1. Pb2BiAsTe2 [C2/c]: r2SCAN+rVV10 density 8.43 g cm⁻³, energy above the convex hull of competing phases 77 meV/atom, cohesive energy (E_coh) 3.07 eV per atom, N(E_F) 0.02 per eV per atom
2. BaPb3Te4 [Cmmm]: r2SCAN+rVV10 density 7.23 g cm⁻³, energy above the convex hull of competing phases 29 meV/atom, cohesive energy (E_coh) 3.56 eV per atom
3. a-Te85As15: r2SCAN+rVV10 density 5.611 g cm⁻³, E-modulus 17.878 GPa, average coordination number 2.365, average distance between bonded atoms 2.777 Å
4. cubic TiS2 [Fd-3m], -1.6% uniaxial strain along [001]: DFT-r2SCAN density 3.171 g cm⁻³, avg. NN distance r_NN 2.417 Å, shortest S nearest-neighbour distance 2.417 Å, longest S–X distance (X = first-shell neighbor) 2.430 Å, mean lateral strain ε_lat 0.508 % [observed: unstrained TiS2 (P-3m1): density 3.22 g/cm³ (approximate)]
5. ZnCN2 (zinc cyanamide) [No. 119]: r2SCAN+rVV10 density 3.42 g cm⁻³, cohesive energy (E_coh) 4.91 eV per atom
6. Y2TaPdS6 (yttrium tantalum palladium sulfide) [No. 166]: r2SCAN+rVV10 density 5.04 g cm⁻³, energy above the convex hull of competing phases 296 meV/atom, cohesive energy (E_coh) 5.37 eV per atom, N(E_F) 0.42 per eV per atom
7. Mn2Au3Si (manganese gold silicide) [No. 11]: DFT-r2SCAN density 11.54 g cm⁻³, energy above the convex hull of competing phases 47 meV/atom, cohesive energy (E_coh) 3.80 eV per atom, N(E_F) 0.24 per eV per atom
8. KNaMg2Si4O10F2 [C2/m]: DFT-r2SCAN density 2.90 g cm⁻³, energy above the convex hull of competing phases -32 meV/atom, cohesive energy (E_coh) 5.78 eV per atom
9. In2SnTe [P4/nmm]: DFT-r2SCAN density 6.47 g cm⁻³, energy above the convex hull of competing phases 214 meV/atom, cohesive energy (E_coh) 2.61 eV per atom, N(E_F) 0.39 per eV per atom
10. magnesium metasilicate post-perovskite [No. 63]: DFT-r2SCAN density 4.10 g cm⁻³, energy above the convex hull of competing phases 246 meV/atom, cohesive energy (E_coh) 5.80 eV per atom [observed: MgSiO3 (enstatite, Pbca): density 3.19 g/cm³ (initial density before shock)]
11. Sc6Ir2B (scandium iridium boride) [No. 12]: DFT-r2SCAN density 6.25 g cm⁻³, energy above the convex hull of competing phases 181 meV/atom, cohesive energy (E_coh) 5.55 eV per atom, N(E_F) 0.69 per eV per atom
12. amorphous In52Sn48 oxide: r2SCAN+rVV10 (remark: a learned potential made the glass) density 6.740 g cm⁻³, E-modulus 117.605 GPa, mean coordination of the cations 5.744, average distance between bonded atoms 2.112 Å, E_form -1.772 eV per atom
13. Ba16O15S [Im-3m]: DFT-PBEsol density 5.99 g cm⁻³, energy above the convex hull of competing phases 33 meV/atom
14. a-Al2O3-HfO2-ZrO2-Y2O3 (19.8 mol% HfO2, 14.9 mol% ZrO2 and 5.8 mol% Y2O3, balance Al2O3): r2SCAN+rVV10 (remark: a learned potential made the glass) density 4.555 g cm⁻³, E-modulus 146.224 GPa, mean coordination of the cations 5.079, average distance between bonded atoms 1.935 Å, E_form -3.380 eV per atom
15. Mn2O2CN2 [No. 12]: DFT-r2SCAN density 4.09 g cm⁻³
16. amorphous Sc2O3-doped SiO2 (4.7 mol% Sc2O3): a learned potential density 2.283 g cm⁻³, number density 66.728 atoms/nm³, average cation CN 4.081